First-principles data

We ran r2SCAN meta-GGA on CoHf<sub>2</sub>Pd in C2/m, monoclinic and found that its E<sub>hull</sub> is 18 meV/atom, its cohesive energy is 5.92 eV per atom, its N(E<sub>F</sub>) is 0.44 per eV per atom, its Sommerfeld constant without mass enhancement is 4.12 mJ/(mol K²), its calculated density is 12.72 g/cm3 and its formation energy per atom including spin-orbit coupling is -0.536 eV per atom.